First-principles data

ilmenite CoTiO3 by BEEF-vdW, with its ensemble's spread -> enthalpy of formation -2.12 eV per atom [lab value: formation enthalpy -1207 kJ/mol (298 K)]
MoO (P-1, no. 2) by r2SCAN -> enthalpy of formation -1.49 eV per atom